Simulation summary

With r2SCAN, we obtain for the Ca-Ru-Ga compound Ca2Ru2Ga3 (No. 12) an elastic constant (C46) of 9.1 GPa.

With r2SCAN+rVV10, we obtain for Ga2PaBr6 (R-3) a magnetisation of 0.038 T.

With r2SCAN, we obtain for Ba3CaRh2O9 (barium calcium rhodium oxide) (No. 164) a formation energy of -2.13 eV per atom.

Calculations on dilute-limit Ta incorporation in Ti3Si (titanium silicide) (No. 194) with r2SCAN yield a heat of solution of Ta of 0.48 eV, a heat of solution of Ta at saturation of 0.53 eV and a change of volume by one atom of Ta of 1.7 Å³.